Computed values

PET-OMat-S (machine-learned potential) gives TiMoN2 [P63/mmc] a unit cell volume of 78.81 Å³ and a number of formula units Z of 2. r²SCAN gives intermetallic SrSmIr [Pnma] a unit cell volume (12 atoms) of 332.9 Å³. PET-OMat-S (machine-learned potential) predicts that RuW3Ni2Cu2Al8 [Fmmm] has a unit cell volume (Z = 4) of 891.0 Å³ and a volume per atom of 13.92 Å³. PBEsol predicts that KAuO [P63/mmc] has a unit cell volume (Z = 2) of 116.0 Å³ and a volume per atom of 19.33 Å³. r²SCAN gives D022-TiNi3 a unit cell volume (Z = 2) of 91.68 Å³. PBE+D3(BJ) gives CuFePCl [Pmm2] a unit cell volume of 70.49 Å³ and a number of atoms in the cell of 4. r²SCAN gives YIn2Hf3C5N [P1] a unit cell volume (Z = 1) of 163.1 Å³ and a volume per atom of 13.59 Å³. PET-OMAD-S (machine-learned potential) gives MgAg2GeS4 [I-4] a unit cell volume of 348.2 Å³ and a number of atoms in the cell of 16. PBE+D3(BJ) gives Se [Pmma] (remark: doubtful: it relaxed to a cell whose proportions differ from the given one's by over 8%) a unit cell volume of 87.46 Å³ and a number of atoms in the cell of 4. r²SCAN predicts that AlZr3Ti5WO20 [P-1] has a unit cell volume (60 atoms) of 632.4 Å³ and a volume per atom of 10.54 Å³. PET-OMat-S (machine-learned potential) gives intermetallic Ag5NiSn2 [Pmm2] a unit cell volume of 146.5 Å³ and a number of formula units Z of 1. r²SCANh predicts that the copper zinc indium sulfide CuZn14InS16 [I-42m] has a unit cell volume (64 atoms) of 1267 Å³. PBE+U gives CsPdCoF5 [Imma] a unit cell volume (Z = 4) of 552.6 Å³ and a volume per atom of 17.27 Å³. LDA gives intermetallic NbMn4Cd [F-43m] (remark: doubtful) a unit cell volume (Z = 4) of 300.4 Å³. r²SCAN predicts that CuMgSi2O6 [C2/c] has a unit cell volume (Z = 4) of 412.0 Å³ and a volume per atom of 10.30 Å³. HSE06 gives the yttrium nickel silicide YNiSi [P4/nmm] a unit cell volume (6 atoms) of 106.1 Å³. r²SCAN+rVV10 predicts that Bi2Sb2Te3Se3 [R3m] has a unit cell volume (hexagonal axes) of 930.0 Å³ and a number of formula units Z of 3. r²SCAN gives the titanium molybdenum carbide TiMo2C3 [P-3m1] a unit cell volume (Z = 1) of 61.44 Å³ and a volume per atom of 10.24 Å³. r²SCAN gives Mn2ZnGa [P4/mmm] a unit cell volume of 56.96 Å³ and a number of formula units Z of 1. r²SCAN predicts that rock-salt KCl [Fm-3m] has a unit cell volume (8 atoms) of 247.7 Å³. r²SCAN predicts that the sodium indium iodide NaIn2I3 [Immm] has a unit cell volume (Z = 2) of 477.4 Å³. r²SCAN+rVV10 predicts that the sodium copper titanium sulfide NaCuTiS3 [Pnma] has a unit cell volume (24 atoms) of 431.3 Å³. r²SCAN predicts that the scandium hafnium zirconium nitride ScHf3Zr2N6 [C2/m] has a unit cell volume of 281.3 Å³ and a number of formula units Z of 2. PBEsol+D3(BJ) predicts that CdAu5P [P4/mmm] has a unit cell volume of 120.5 Å³ and a number of formula units Z of 1.